First-principles data

DFT (r2SCAN) run on Au₆AlBi (P4/mmm, tetragonal) finished: closest Au–Al contact distance = 2.61 angstrom, nearest-neighbour spacing d(Au–Au) = 2.74 angstrom, closest Au–Bi contact distance = 3.11 angstrom
r2SCAN+rVV10 with HSE06 band edges run on ordered InAs₀.₈₇₅P₀.₁₂₅ (F4̄3m, cubic), point defect P_As, site 4a at 0 0 0, in the growth that favours it most finished: formation energy (charge 0, Fermi level at VBM) = 0.01 eV
DFT (r2SCAN) run on Ag₃Co(CN)₆ (P3̄1m, trigonal), (0001) facet, outermost layer half a plane of Ag, subsurface 3 N finished: mean specific surface energy = 0.37 J/m^2, occupied surface-state energy relative to the VBM = 0.15 eV, average isotropic surface stress (positive = tensile) = -0.6 N/m
DFT (r2SCAN) run on AcInF₆ (Fm3̄m, cubic) finished: In 5s electron count per atom (filled states) = 0.4, VBM-referenced center of mass of the occupied In 5s partial DOS = -3.65 eV, In 5p electron count per atom (filled states) = 0.5, VBM-referenced center of mass of the occupied In 5p partial DOS = -2.09 eV, Ac 6d electron count per atom (filled states) = 0.8, VBM-referenced center of mass of the occupied Ac 6d partial DOS = -1.35 eV
r2SCAN+rVV10 run on NdB₆(111) deposited on Ag₂SeO₄(001) (remark: this method failed a lab check: work of separation) finished: ideal work of separation (W_sep) = 1.43 J/m^2
DFT (r2SCAN) run on perovskite KMgF₃, at 300 K finished: ω at 50% κph accumulation = 134 cm^-1, ω at 90% κph accumulation = 323 cm^-1
DFT (r2SCAN) run on La2RhIrGa (P4/nmm) finished: optical dielectric constant (real part, 633 nm) = 0.72, ε″(633 nm) = 24
r2SCAN+U run on ZnNiO₂ (R3̄m, rhombohedral) finished: conduction-band effective mass = 0.27 m_e
r2SCAN+rVV10 run on NaInTe₂ (I4/mcm, tetragonal) finished: ρ = 5.29 g/cm3, energy above the convex hull of competing phases = -20 meV atom⁻¹, cohesive energy = 2.93 eV/atom
r2SCAN+rVV10 run on GaSe/BiITe vdW heterojunction finished: interlayer adhesion energy = 11.60 meV Å⁻², van der Waals gap = 3.652 angstrom, interface dipole Δ = -0.018 eV
DFT (r2SCAN) run on BaRhSnGe (P4/nmm, tetragonal) finished: ΔEf = -0.67 eV/atom
DFT (r2SCAN) run on Cu₅Au₆Zn (P2/m, monoclinic) finished: PDOS(EF) of copper 3d orbitals per eV per atom of Cu = 0.10, PDOS(EF) of gold 5d orbitals per eV per atom of Au = 0.089, PDOS(EF) of zinc 3d orbitals per eV per atom of Zn = 0.006
DFT (r2SCAN) run on KEuFe₄P₄ (P4/mmm, tetragonal) finished: theoretical band-gap energy = 0.00 eV
r2SCAN+rVV10 run on RbMgZnCl₅ (C2/c, monoclinic) finished: mean Rb Bader volume = 26.9 Å^3, mean Mg Bader volume = 5.6 Å^3, mean Zn Bader volume = 12.6 Å^3, mean Cl Bader volume = 32.3 Å^3
DFT (r2SCAN) run on Heusler Au₂MnAl, (1 1 1) facet, outermost layer Au, subsurface Mn finished: work function Φ = 4.42 eV
DFT (r2SCAN) run on Y₃PdAl₃Ge₂ (P6̄2m, hexagonal) finished: ε2^inter(0.5 eV) = 38, ε2^inter(0.75 eV) = 11, ε2^inter(1 eV) = 13, ε2^inter(1.25 eV) = 23, ε2^inter(1.5 eV) = 23, ε2^inter(2 eV) = 21
r2SCAN+rVV10 with HSE06 band edges run on SrThBr₆ (Pmma, orthorhombic), point defect Ta_Th finished: emission bandwidth at 300 K for electron capture by a center of charge +1 = 0.42 eV
r2SCAN+rVV10 run on InBrCl₄ (C2/c, monoclinic) finished: ΔEf = -0.97 eV/atom
r2SCAN+rVV10 run on Sb₃Te (Cmcm, orthorhombic) finished: unscreened free-electron (Drude) plasma energy = 6.98 eV, minimum Drude plasma frequency over polarization directions = 5.94 eV, plasmonic figure of merit −ε′/ε″ at 633 nm = 1.5, solar absorptance of an opaque sample = 16 %, light transmittance τv of a 10 nm layer = 16 %, avg. Im ε_inter for λ from 800 to 2500 nm = 65
DFT (r2SCAN) run on Al₂Ga₂P₃As (P3m1, trigonal) finished: volume = 21.0 Å3/atom
DFT (r2SCAN) run on CaHf₃Zr₂N₆ (C2/m, monoclinic) finished: ε2^inter(0.5 eV) = 46, ε2^inter(0.75 eV) = 41, ε2^inter(1 eV) = 67, ε2^inter(1.25 eV) = 26, ε2^inter(1.5 eV) = 14, ε2^inter(2 eV) = 4.8
DFT (r2SCAN) run on Mg₄Ir₂GeSi (P6̄m2, hexagonal) finished: ħω_max = 50 meV
DFT (r2SCAN) run on Y₂RuSn (P4/mmm, tetragonal) finished: average partial charge on yttrium by Bader partitioning = 1.50 e, average partial charge on ruthenium by Bader partitioning = -1.88 e, average partial charge on tin by Bader partitioning = -1.11 e
r2SCAN+U run on LiVO3 (P21/c) finished: magnetic moment = 0.00 μB per atom